Calculated properties

orthorhombic Mn$_{11}$As$_4$Te$_5$ in Cmme by r²SCAN linear response → θ$_{CW}$ (linear response) -2205 K, Néel temperature in the mean-field approximation (linear response) 1225 K